First-principles data

According to DFT-HSE06, HfCuPb (space group P63/mmc) has a unit cell volume (6 atoms) of 115.5 Å³.
At the DFT-r2SCAN level, Mg₂Rh (space group I4/mmm, #139) shows a unit cell volume of 100.7 Å³ and a number of formula units Z of 2.
At the PBE+rVV10L level, Ca₃BN₃ (space group P4/mmm, #123) shows a unit cell volume (Z = 1) of 102.4 Å³.
According to optB86b-vdW, RbCeS2 (space group R-3m) has a unit cell volume (hexagonal axes, Z = 3) of 349.2 Å³ and a volume per atom of 29.10 Å³.